Computed values

formula, space group, functional, remark, mean electron mass [electron masses]
cubic Ba₄NpHf₃O₁₂, Im-3m, DFT-r2SCAN, -, 23.00
orthorhombic YScS₃, Pnma, DFT-r2SCAN, -, 0.47
hexagonal CsRbPdGe₂, P-6m2, DFT (LDA), doubtful: the gap is so narrow that the bands may be inverted, 0.32
tetragonal Ba₄PBiS, I4mm, DFT-PBEsol, -, 0.26